Computed values

We ran DFT-r2SCAN on Ti<sub>6</sub>Co<sub>7</sub> (R-3m, #166) and found that its Ti-3d N(E<sub>F</sub>) per eV per Ti atom is 0.89 and its Co-3d N(E<sub>F</sub>) per eV per Co atom is 0.63.